Calculated properties

ZSM-22-type SiGeO₄ (TON) with 12 CF₂ linkages
functional: PBE-D4
bulk modulus of elasticity: 31.3 GPa
static dielectric constant εs: 4.41
mass density: 2.75 g/cm^3